| compound | symmetry | case | functional | remark | result |
|---|---|---|---|---|---|
| rhombohedral ZrS2Br12 | R-3m, #166 | - | r2SCAN+rVV10 | - | m_h* (ab plane) 2.8 m_0; hole mass parallel to the c-axis 3.7 m_0 |
| tetragonal Pt2La2Ca | P4/mbm, #127 | - | r2SCAN | - | nearest-neighbour bond length d(La–Pt) 3.07 Å; nearest-neighbour bond length d(Ca–Pt) 3.11 Å |
| orthorhombic Ru3La2 | Cmce, #64 | - | r2SCAN | - | Im ε_inter at ħω = 3 eV 22; Im ε_inter at ħω = 5 eV 8.9 |
| rhombohedral CoLa2Sr | R-3m, #166 | - | r2SCAN | - | perceptual lightness L* 78; CIELAB a* 3; CIELAB yellow-blue coordinate b* 0.00; chroma C* 3 |
| tetragonal Ga3ZnAu2 | P-4m2, #115 | - | HSE06 | doubtful: it includes the strain energy of another functional's geometry | total energy with respect to the Pn-3m-ordered phase 1.908 meV per atom |
| MnWSe4 | P2/c | - | r2SCAN | - | calculated electronic band gap 0.00 eV |
| TiPH | P-6m2 | - | r2SCAN | - | real part of the dielectric constant at a wavelength of 633 nm 5.6; imaginary part of the dielectric constant at a wavelength of 633 nm 30 |
| ThAs2 | Pnma | - | r2SCAN + spin-orbit coupling | The undoped crystal's own electrons and holes change the coefficient by 10 μV/K or more up to 10²⁰ per cm³ at 300 K, up to 10²⁰ at 600 K and up to 10²⁰ at 900 K, and the second set's often at heavier doping and lower temperature too. Those values hang on the overlap, and on giving electrons and holes the same relaxation time. r2SCAN can close a real gap. HSE06 gives these bands no gap | intrinsic Seebeck coefficient along the c axis at 300 K 17 uV/K; intrinsic Seebeck coefficient along the c axis at 600 K 46 uV/K; intrinsic Seebeck coefficient along the c axis at 900 K 63 uV/K |
| interface between CaSi and Si(100), with segregated N | - | - | r2SCAN | - | areal energy density of the interface 0.28 J m⁻² |
| tetragonal Ag4BaAs3 | P4/mmm, #123 | - | r2SCAN | - | unscreened Drude plasma frequency ħω_p 3.46 eV; lowest principal unscreened plasma frequency 3.38 eV; first (lowest) plasmon energy 12.59 eV; solar absorptance of an opaque sample 58 %; T_lum (film thickness 10 nm) 43 %; hyperbolic bandwidth 0.00 eV |
| orthorhombic Al6Pd | Cmcm, #63 | - | r2SCAN | - | C_abs/V of a small sphere in water (400–700 nm) 7.0 μm²/μm³; C_abs/V of a small sphere in water (700–1350 nm) 1.6 μm²/μm³ |
| rhombohedral Al4CuPt | R-3m, #166 | - | PBEsol | - | lowest optical-branch frequency at the BZ center (negative for an imaginary mode) 93.36 1/cm; phonon-induced electrical resistivity parallel to the basal plane at 300 K 6.369 micro-ohm cm; c-axis electron-phonon resistivity at 300 K 7.718 micro-ohm cm; electron-phonon coupling constant λ 0.342; electron MFP at 300 K 14.58 nm |
| C23H28N2O5 | C2 | - | r2SCAN+rVV10 | - | N 2p PDOS per atom integrated over occupied states 3.9; occupied N 2p band centre relative to the VBM -5.01 eV |
| cubic CoV | Pm-3m, #221 | uniaxially strained by +3% along [111] | HSE06 | - | magnetization M 1.01 Bohr magnetons per atom |
| Pd2Pt6Ga | P42/mnm | - | r2SCAN | - | Im ε_inter at ħω = 3 eV 11; Im ε_inter at ħω = 5 eV 5.4 |
| monoclinic UAg2Sr2S6 | C2/m, #12 | - | r2SCAN+rVV10 | - | average electron effective mass 41.00 m_0 |
| monoclinic SnIn4S7 | Pc, #7 | - | r2SCAN+rVV10 | - | In 5s PDOS per atom integrated over occupied states 0.9; occupied In 5s band centre relative to the VBM -6.21 eV; In 5p PDOS per atom integrated over occupied states 1.5; Sn 5s PDOS per atom integrated over occupied states 1.8; occupied Sn 5s band centre relative to the VBM -4.74 eV; Sn 5p PDOS per atom integrated over occupied states 1.6 |
| trigonal MoNbTi | P3m1, #156 | - | r2SCAN | - | Drude plasma frequency in the a direction 4.6 eV; c-axis plasma frequency 6.1 eV |
| hexagonal Ni4PtSr | P-6m2, #187 | - | PBEsol | - | DOS within ~0.2 eV of E_F 1.300 states/eV per atom; spin polarization ratio near the Fermi energy -30.99 %; largest local magnetic moment (spin contribution) 0.370 μB |
| tetragonal Al7Ag | P4/mmm, #123 | - | EAM (force field) | - | K_0 87 GPa |
| TaNb3Ru4 | P4/mmm | - | r2SCAN | - | Im ε_inter at ħω = 0.5 eV 32; Im ε_inter at ħω = 0.75 eV 58; Im ε_inter at ħω = 1 eV 45; Im ε_inter at ħω = 1.25 eV 33; Im ε_inter at ħω = 1.5 eV 29; Im ε_inter at ħω = 2 eV 25 |
| Zr2TaFe | P4mm | - | r2SCAN | - | Im ε_inter at ħω = 0.5 eV 93; Im ε_inter at ħω = 0.75 eV 67; Im ε_inter at ħω = 1 eV 56; Im ε_inter at ħω = 1.25 eV 46; Im ε_inter at ħω = 1.5 eV 37; Im ε_inter at ħω = 2 eV 25 |
| monoclinic calcium pyrotantalate(001) | P21, #4 | - | r2SCAN | - | surface ionization potential 6.43 eV |
| monoclinic Au3Pt2Fe | Cm, #8 | - | EAM (force field) | - | G_VRH 43.80 GPa; VRH Young's modulus 122.6 GPa; highest Γ-point phonon frequency of the simulation cell 193.7 1/cm; alloy formation enthalpy from the C2/m parent compounds FePt5 and FeAu5 155.8 meV per atom; VRH Poisson's ratio 0.400; polycrystalline P-wave velocity 3.729 km/s |
| cubic La6Sb4O12Se3 | Fd-3m, #227 | - | r2SCAN | - | shear modulus G 35.5 GPa; Young's modulus (Y) 94.1 GPa; Poisson ratio (ν) 0.32; density 6.26 g/cm³; hydrostatic bulk modulus 89.2 GPa; A_U 0.01 |
| orthorhombic AmCeS3 | Pnma, #62 | - | HSE06 | - | calculated electronic band gap 1.43 eV |
| cubic Cu2TlRbH4 | F-43m, #216 | - | HSE06 | - | average electron effective mass 0.40 m_0 |
| T′-neodymium cuprate | I4/mmm, #139 | geometry optimized at the r²SCAN+U level | mTASK | 4f levels left out | calculated minimum direct band gap 1.21 eV |
| orthorhombic Fe2Mn5 | Cmmm, #65 | - | r2SCAN | - | heat of formation 0.08 eV atom⁻¹ |
| monoclinic NpAgCl6 | C2/m, #12 | - | r2SCAN+rVV10 shifted to the HSE06 gap | - | static index of refraction (electronic only) 2.50; high-frequency dielectric constant 6.24; refractive index n (λ = 589 nm) 1.94; birefringence in the long-wavelength limit 0.669; Δn(589 nm) 0.331; absorption threshold for vertical transitions at α = 1 μm⁻¹ 0.63 eV |
| brookite (titanium dioxide) | - | C replacing O, 8c lattice site at (0.18, 0.51, 0.35) in reduced coordinates | HSE06 | further charges may be stable | (−2/+4) charge transition level above the VBM 3.13 eV; (−2/+4) charge transition level below the CBM 0.74 eV |
| KBOF2 | P21/c | S on F's site, site 4e at 0.09 0.72 0.37 | r2SCAN with HSE06 band edges | - | (+2/+3) charge transition level below the CBM 7.97 eV; (+1/+2) charge transition level above the VBM 1.32 eV; (+1/+2) charge transition level below the CBM 6.79 eV; (0/+1) charge transition level above the VBM 2.41 eV; (0/+1) charge transition level below the CBM 5.70 eV |